First-principles data

- Sc5O2 [C2/c]: r²SCAN maximum local magnetic moment 0.27 μB, J_s 0.00 T, unsigned degree of spin polarisation at E_F 0.00 %